Computed values

CHN in I4mm, at 2 GPa by HSE06+BSE → Eb^exc of the direct-exciton ground state 3.459 eV, lowest bright exciton energy 5.716 eV, optical absorption threshold at 10 per micron 5.544 eV, optical reflectance for 589 nm light 6.489 %, optical constant n at 589 nm 1.684